Task: estimate the MACE-MPA-0 (machine-learned potential) result for MoAl₅ [R32].
Answer: unit cell volume (hexagonal axes, 18 atoms) 272.6 Å³ and volume per atom 15.14 Å³

Task: estimate the r²SCAN result for CuIn₃P₂Te₂ [P4̄m2].
Answer: unit cell volume (Z = 1) 223.4 Å³

Task: estimate the r²SCAN+rVV10 result for Si3Ge2Sn [I-4m2].
Answer: unit cell volume 275.8 Å³, number of formula units Z 2 and volume per atom 22.99 Å³

Q: What does r²SCAN give for PtCu₅ [C2/m]?
A: The volume of the unit cell is 146.9 Å³ and the number of formula units Z is 2.

Task: estimate the PBEsol result for KSeO₄F [P1̄].
Answer: unit cell volume 226.4 Å³ and number of atoms in the cell 14

Task: estimate the r²SCAN result for D019 Fe₃Ge [P6₃/mmc].
Answer: cell volume V (8 atoms) 98.08 Å³

Q: What does PET-OMat-S (machine-learned potential) give for YScCu2Te4 [P2/m]?
A: The volume of the conventional unit cell is 220.4 Å³ and the number of formula units Z is 1.

Task: estimate the r²SCAN+rVV10 result for WMoS₂Te₂ [P6̄m2].
Answer: cell volume V 129.2 Å³ and number of formula units Z 1

Task: estimate the r²SCAN+rVV10 result for beta-Ga₂Se₃.
Answer: unit cell volume (Z = 4) 493.0 Å³

Q: What does PBE+D3(BJ) give for Zn6O4SeS [P-3m1]?
A: The cell volume is 147.9 Å³ and the number of formula units Z is 1.

Task: estimate the r²SCAN result for Y₂AlTeSeBr₃Cl₂ [C2].
Answer: cell volume V 1356 Å³ and number of atoms in the cell 40

Q: What does MS-B86bl give for SrCuSe₂ [P4/mmm]?
A: The volume of the conventional unit cell (Z = 1) is 102.9 Å³.

Task: estimate the r²SCAN result for LaRuGa [Pnma].
Answer: conventional cell volume 246.4 Å³, number of atoms in the cell 12 and volume per atom 20.53 Å³

Q: What does rVV10 give for sphalerite-type CdSe?
A: The volume of the unit cell is 240.7 Å³ and the number of formula units Z is 4.

Task: estimate the PET-OMAD-S (machine-learned potential) result for CuGaSeTe [Cc].
Answer: unit-cell volume (Z = 4) 385.1 Å³

Q: What does r²SCAN give for Hg₄Te₃Se [P4̄3m]?
A: The unit cell volume is 272.6 Å³, the number of formula units Z is 1 and the volume per atom is 34.08 Å³.

Q: What does PBE+D3(BJ) give for Bi₂SeTe₂ [R3m]?
A: The unit-cell volume (hexagonal axes, 15 atoms) is 474.6 Å³.

Task: estimate the PET-OMAD-S (machine-learned potential) result for Hf₅Al [P6̄2m].
Answer: volume of the unit cell 124.0 Å³ and number of formula units Z 1

Q: What does SevenNet-l3i5 (machine-learned potential) give for WC-type CrC [P6̄m2]?
A: The volume of the conventional unit cell (Z = 1) is 16.65 Å³ and the volume per atom is 8.325 Å³.

Task: estimate the r²SCAN result for Y₄C₂F [Imma].
Answer: unit cell volume (28 atoms) 531.4 Å³

Q: What does PBE+D3(BJ) give for Mg₂ZnCl₆ [C2/m]?
A: The cell volume is 392.0 Å³, the number of formula units Z is 2 and the volume per atom is 21.78 Å³.

Q: What does r²SCAN give for BaTi₂Ir₂ [I4/mmm]?
A: The cell volume (Z = 2) is 212.6 Å³.

Task: estimate the r²SCAN+rVV10 result for Ti₂Ni₃Bi₃ [P4/mmm].
Answer: conventional cell volume 158.6 Å³, number of atoms in the cell 8 and volume per atom 19.82 Å³

Q: What does PBE+U give for Ca₂VO₃F [P4/nmm]?
A: The unit cell volume is 185.6 Å³, the number of atoms in the cell is 14 and the volume per atom is 13.26 Å³.